Computed values

formula, theory, remark, result
InP/MgTe0.1875Se0.8125 interface on InP(110), HSE06 with spin–orbit coupling, -, valence-band offset (InP minus MgTe0.1875Se0.8125) 0.748 eV; calculated bandgap of InP 1.384 eV; calculated bandgap of MgTe0.1875Se0.8125 2.955 eV
KTaO3/AgNbO3 interface on AgNbO3(001), a dielectric-dependent hybrid with spin–orbit coupling, -, valence-band offset (KTaO3 minus AgNbO3) -0.993 eV; calculated bandgap of KTaO3 3.830 eV; calculated bandgap of AgNbO3 2.263 eV
Cd0.375Zn0.625S/AlP interface on Zn0.375Mg0.625S(110), HSE06 with spin–orbit coupling, -, valence-band offset (Cd0.375Zn0.625S minus AlP) -0.689 eV; calculated bandgap of Cd0.375Zn0.625S 2.737 eV; calculated bandgap of AlP 2.166 eV
PbTiO3/LaScO3 on GdScO3(001), a dielectric-dependent hybrid with spin–orbit coupling, -, valence-band offset (PbTiO3 minus LaScO3) 0.999 eV; calculated bandgap of PbTiO3 2.424 eV; calculated bandgap of LaScO3 6.209 eV
Sr0.5Ba0.5TiO3/KSb0.75Ta0.25O3 interface on Sr0.5Ba0.5TiO3(001), a dielectric-dependent hybrid with spin–orbit coupling, -, valence-band offset (Sr0.5Ba0.5TiO3 minus KSb0.75Ta0.25O3) 0.796 eV; calculated bandgap of Sr0.5Ba0.5TiO3 3.286 eV; calculated bandgap of KSb0.75Ta0.25O3 3.285 eV
Ge/In0.4375Al0.125Ga0.4375P on GaAs(110), HSE06 with spin–orbit coupling, -, valence-band offset (Ge minus In0.4375Al0.125Ga0.4375P) 1.094 eV; calculated bandgap of Ge 0.711 eV; calculated bandgap of In0.4375Al0.125Ga0.4375P 2.121 eV
ZnSe0.5625S0.4375/AlAs0.4375P0.3125Sb0.25 interface on Ge(110), HSE06 with spin–orbit coupling, -, valence-band offset (ZnSe0.5625S0.4375 minus AlAs0.4375P0.3125Sb0.25) -1.125 eV; calculated bandgap of ZnSe0.5625S0.4375 2.430 eV; calculated bandgap of AlAs0.4375P0.3125Sb0.25 1.378 eV
β-Ga0.75Al1.25O3/β-AlGaO3 interface on β-AlGaO3(−201), a dielectric-dependent hybrid with spin–orbit coupling, this method failed a lab check: barrier for holes, valence-band offset (β-Ga0.75Al1.25O3 minus β-AlGaO3) -0.098 eV
Ge/AlAs0.9375Sb0.0625 on Ge(110), HSE06 with spin–orbit coupling, -, valence-band offset (Ge minus AlAs0.9375Sb0.0625) 1.080 eV; calculated bandgap of Ge 0.716 eV; calculated bandgap of AlAs0.9375Sb0.0625 1.763 eV
KTaO3/AgSb0.25Ta0.75O3 interface on AgSb0.25Ta0.75O3(001), a dielectric-dependent hybrid with spin–orbit coupling, -, valence-band offset (KTaO3 minus AgSb0.25Ta0.75O3) -0.634 eV; calculated bandgap of KTaO3 3.835 eV; calculated bandgap of AgSb0.25Ta0.75O3 3.490 eV
SrHfO3/KNb0.5Sb0.5O3 on SrHfO3(001), a dielectric-dependent hybrid with spin–orbit coupling, -, valence-band offset (SrHfO3 minus KNb0.5Sb0.5O3) -0.347 eV; calculated bandgap of SrHfO3 6.437 eV; calculated bandgap of KNb0.5Sb0.5O3 3.836 eV
Zn0.8125Mg0.1875O/Zn0.9375Mg0.0625O interface on GaN(10−10), HSE06 with spin–orbit coupling, this method failed a lab check: barrier for holes, valence-band offset (Zn0.8125Mg0.1875O minus Zn0.9375Mg0.0625O) -0.0922 eV
ZnTe0.5S0.5/Al0.8125In0.1875P interface on GaAs0.71P0.29(110), HSE06 with spin–orbit coupling, -, valence-band offset (ZnTe0.5S0.5 minus Al0.8125In0.1875P) 0.446 eV; calculated bandgap of ZnTe0.5S0.5 2.21 eV; calculated bandgap of Al0.8125In0.1875P 2.21 eV
β-Ga0.5Al1.5O3/β-Al1.25In0.25Ga0.5O3 interface on β-Al1.25In0.25Ga0.5O3(010), a dielectric-dependent hybrid with spin–orbit coupling, this method failed a lab check: barrier for holes, valence-band offset (β-Ga0.5Al1.5O3 minus β-Al1.25In0.25Ga0.5O3) 0.003 eV